DFT results

Crystal & Space group & System & Functional & Result \\
\hline
GaInNAs & No. 26 & - & r2SCAN & lowest optical-branch frequency at the BZ center (negative for an imaginary mode) 68.21 1/cm \\
RaN$_{2}$ & No. 15 & - & HSEsol & lowest optical-branch frequency at the BZ center (negative for an imaginary mode) 66.39 1/cm \\
PtTa & No. 123 & - & WC & lowest optical-branch frequency at the BZ center (negative for an imaginary mode) 118.2 1/cm \\
Cd$_{3}$PBrI$_{2}$ & No. 6 & -1.5% [010] uniaxial strain & r2SCAN & lowest optical-branch frequency at the BZ center (negative for an imaginary mode) 23.91 1/cm; average high-frequency dielectric constant 4.828; direction-averaged n(0) 2.197 \\
Mg4Hg2Se4TeS & Cm & - & r2SCAN & lowest optical-branch frequency at the BZ center (negative for an imaginary mode) 22.93 1/cm \\
AlGaBAs$_{3}$ & No. 156 & pressurized to 7.5 GPa & r2SCAN & lowest optical-branch frequency at the BZ center (negative for an imaginary mode) 54.93 1/cm; Tr(κ$_{L}$)/3 at 300 K 37.84 W/mK; κ$_{ph}$(300 K) perpendicular to the c axis 42.38 W/mK; c-axis component of the lattice thermal conductivity tensor at 300 K 28.76 W/mK; orientation-averaged phonon thermal conductivity at 300 K for isotopically pure material 38.55 W/mK \\
Au$_{2}$Ti & No. 139 & ε = +2.4% along [100], all other strain components zero & PBEsol & lowest optical-branch frequency at the BZ center (negative for an imaginary mode) 111.8 1/cm \\
SnCuPd$_{2}$ & No. 225 & - & LDA & lowest optical-branch frequency at the BZ center (negative for an imaginary mode) 129.7 1/cm \\
CdZn$_{5}$MgS$_{7}$ & No. 8 & - & HSE06 & lowest optical-branch frequency at the BZ center (negative for an imaginary mode) 44.06 1/cm \\
Zn$_{3}$BeSTe$_{3}$ & No. 160 & - & PBEsol & lowest optical-branch frequency at the BZ center (negative for an imaginary mode) 60.22 1/cm; average high-frequency dielectric constant 8.099; direction-averaged n(0) 2.846 \\
AlMoB$_{4}$ & No. 191 & - & r2SCAN & lowest optical-branch frequency at the BZ center (negative for an imaginary mode) 143.9 1/cm \\
CaScCu2Pb2 & P-3m1 & +1.5% biaxial strain in the (0001) plane & HSE06 & lowest optical-branch frequency at the BZ center (negative for an imaginary mode) 57.03 1/cm \\
LaIrAs & I41md & -1% biaxial strain in the (100) plane & PBEsol & lowest optical-branch frequency at the BZ center (negative for an imaginary mode) 58.19 1/cm \\
SnAlMn & No. 62 & biaxially strained by -1.6% in the (001) plane & HSE06 & lowest optical-branch frequency at the BZ center (negative for an imaginary mode) 104.2 1/cm \\
GeSiCSn & P-4m2 & - & r2SCAN & lowest optical-branch frequency at the BZ center (negative for an imaginary mode) 51.87 1/cm \\
Cd$_{2}$Na$_{3}$Cl$_{7}$ & No. 139 & - & vdW-DF-C09 & lowest optical-branch frequency at the BZ center (negative for an imaginary mode) -61.21 1/cm \\